Simulation summary

crystal	space group	theory	mobility of holes at 600 K by AMSET [cm²/(V s)]	peak power factor with holes at 600 K by AMSET [μW/(cm K²)]	Seebeck coefficient with 10¹⁹ holes per cm³ at 600 K by AMSET [μV/K]	peak figure of merit with holes at 600 K for an assumed lattice	mobility of holes at 600 K by AMSET along the second-best axis [cm²/(V s)]	rate at which polar phonons scatter holes in the pure crystal at 600 K [per ps]
Cu<sub>2</sub>InBSe<sub>4</sub>	I-4	AMSET without the carriers' screening of phonons (r2SCAN's bands fitted to HSE06's, with spin-orbit coupling)	22	21.0	451	0.75	19	86.3